CdZn₂SeTe₂ in I4̄m2, tetragonal | PBEsol+D3 | unit cell volume: 334.5 Å³ | number of formula units Z: 2
C15 LaMg₂ in Fd3̄m, cubic | r2SCAN | unit cell volume (Z = 8): 679.9 Å³